{"compound": "WPt₁₂Al₃", "space_group": "P4/mmm", "method": "r²SCAN", "distance to the convex hull [meV atom⁻¹]": 19, "crystal binding energy relative to isolated atoms [eV/atom]": 6.04, "density of states at the Fermi level [per eV per atom]": 0.49, "bare Sommerfeld coefficient [mJ/(mol K²)]": 18.2, "ρ_calc [g/cm³]": 18.14, "formation energy E_f calculated with spin–orbit coupling (SOC) [eV/atom]": -0.583}